Calculated properties

compound	space group	system	theory	frequency below which heat is carried in 100 nm grains (50%) [cm-1]	frequency below which heat is carried in 100 nm grains (90%) [cm-1]
YAB (yttrium aluminium borate)	-	at T = 600 K	DFT-r2SCAN	145	392
pyrite-type magnesium ditelluride	-	at T = 300 K	r²SCAN+rVV10	59	87
Cu3TaTe3S	R3m	at 300 K	r²SCAN+rVV10	43	66
monoclinic silver nickel palladium oxide (Ag2NiPdO4)	P2/m, no. 10	at T = 600 K	r²SCAN+U	132	252
Lu2O3	R-3c	at 300 K	DFT-r2SCAN	78	165
trirutile WCr2O6	-	at T = 300 K	r²SCAN+U	115	303
orthorhombic Cu2SiSeS2	Imm2, no. 44	at T = 300 K	DFT-r2SCAN	53	296
rhombohedral gold(III) oxide chloride (AuOCl)	R-3, no. 148	at T = 300 K	DFT-r2SCAN	34	102
LaInS3	Pnma	at 600 K	DFT-r2SCAN	52	153
orthorhombic magnesium cadmium sulfide (Mg2CdS3)	Fdd2, no. 43	at T = 300 K	DFT-r2SCAN	47	163
orthorhombic strontium magnesium arsenide (Sr2MgAs2)	Cmc21, no. 36	at T = 600 K	r²SCAN+rVV10	52	114
rhombohedral yttrium sulfofluoride (YSF)	R-3m, no. 166	at T = 600 K	DFT-r2SCAN	76	189
hexagonal potassium chromium selenide (KCr3Se3)	P63/m, no. 176	at T = 300 K	DFT-r2SCAN	57	177
hexagonal Nd3WO9B	P63, no. 173	at T = 300 K	DFT-r2SCAN	54	176
tetragonal copper magnesium oxide (CuMgO2)	I41/amd, no. 141	at T = 300 K	DFT-r2SCAN	136	355
Ba2IrTaO6	Fm-3m	at 300 K	DFT-r2SCAN	124	315